DFT results

According to r2SCAN+rVV10, Y8SbTe4Se3 (R-3m) has a unscreened plasma energy of free electrons of 3.19 eV, a least unscreened plasma energy over polarisations of 2.44 eV, a lowest plasmon of 15.96 eV, a plasmonic quality −ε1/ε2 at 633 nm of 0.27, a sunlight absorbed by an opaque piece of 51 % and a daylight through a 10 nm film of 62 %.

According to DFT-r2SCAN, Mg2Ag7Al2 (Imm2) has a reflectance (450 nm) of 72 %, a reflectance (550 nm) of 69 %, a reflectance (633 nm) of 68 % and a reflectance (650 nm) of 68 %.

At the DFT-PBEsol level, TiPt2 (I41/amd) shows a formation energy of -0.88 eV per atom.

According to DFT-r2SCAN, NiPd6Tl (P4/mmm) has a volume of 15.4 Å³ per atom.